Computed values

crystal, space group, method, result
HgMo3Te6, R3m, r²SCAN+rVV10, "cell volume (hexagonal axes, Z = 3) 787.8 Å³"
GeMoSi3V, "Amm2, No. 38", GGA-PBEsol, cell volume 160.3 Å³; number of formula units Z 2
GeLi2MgSe4, "I-4, No. 82", r²SCAN, cell volume 390.7 Å³; number of formula units Z 2
AlIn2P2Se2, "C2/m, No. 12", GGA-PBEsol, cell volume (14 atoms) 299.4 Å³
Bi2TaTi, "Cm, No. 8", r²SCAN+rVV10, cell volume (160 atoms) 3576 Å³
PdRh2, "I4/mmm, No. 139", GGA-PBEsol, cell volume (6 atoms) 83.22 Å³
ScPd2In2, P-3m1, HSE, cell volume (Z = 1) 99.91 Å³; volume per atom 19.98 Å³
HfN4TiV2, "P2/m, No. 10", optB88-vdW, cell volume 78.54 Å³; number of formula units Z 1
ordered Li2ZnGe0.5Si0.5, "P-6m2, No. 187", r²SCAN, cell volume (8 atoms) 127.1 Å³
H2IrY2, "I4/mmm, No. 139", r²SCAN, cell volume (Z = 2) 149.4 Å³
CoGa5O9, "C2/m, No. 12", r²SCAN, cell volume 615.0 Å³; number of atoms in the cell 60
post-perovskite MgGeO3, Cmcm, r²SCAN, cell volume (Z = 4) 182.0 Å³; volume per atom 9.100 Å³
PPdRu, "F-43m, No. 216", PET-OMAD-S (machine-learned potential), cell volume 169.0 Å³; number of atoms in the cell 12
BCa3O3Sb, "P6_3/mmc, No. 194", r²SCAN, cell volume (Z = 2) 291.5 Å³
GaIn3P4, "P3m1, No. 156", GFN1-xTB (tight binding), cell volume 406.4 Å³; number of formula units Z 2; volume per atom 25.40 Å³
InAsSb2Se2Te4, Pm, DFT-LDA, cell volume 275.9 Å³; number of formula units Z 1
Al3IrTc, "I4mm, No. 107", revTPSS, cell volume 138.3 Å³; number of atoms in the cell 10
NaCdAs, F-43m, GGA-PBEsol, cell volume (12 atoms) 276.6 Å³
GaGe2ScTe5, "P3m1, No. 156", rVV10, cell volume 265.4 Å³; number of formula units Z 1
CsCl-type CsF, "Pm-3m, No. 221", r²SCAN, cell volume 48.06 Å³; number of atoms in the cell 2; volume per atom 24.03 Å³
ZrTi2Zn2, I4/mmm, r²SCAN, cell volume 169.3 Å³; number of formula units Z 2
NdNi2As2, I4/mmm, r²SCAN, cell volume (Z = 2) 166.0 Å³
In5RuY, "P4/mmm, No. 123", SCAN, cell volume (7 atoms) 157.4 Å³; volume per atom 22.48 Å³
AuNaTe, "P6_3/mmc, No. 194", vdW-DF, cell volume (6 atoms) 169.5 Å³; volume per atom 28.25 Å³
Ta4As2Te3, R3m, r²SCAN+rVV10, cell volume (hexagonal axes) 573.5 Å³; number of atoms in the cell 27
CdNaP, "Pnma, No. 62", HSE, cell volume 251.6 Å³; number of formula units Z 4
AgCaFS, "Pcca, No. 54", r²SCAN+rVV10, cell volume 271.7 Å³; number of atoms in the cell 16
Ca3Co2Ge4, C2/m, r²SCAN, cell volume 354.8 Å³; number of formula units Z 2
La2SnZn2, "Immm, No. 71", GGA-PBEsol, cell volume 244.7 Å³; number of atoms in the cell 10; volume per atom 24.47 Å³
BaP2W2, "Amm2, No. 38", r²SCAN, cell volume (Z = 6) 742.5 Å³
La2O3, "P6/mmm, No. 191", PET-OMat-S+D3(BJ) (machine-learned potential), cell volume (Z = 1) 113.6 Å³
Ca2CdPd2, "Immm, No. 71", r²SCAN-L, cell volume (10 atoms) 229.0 Å³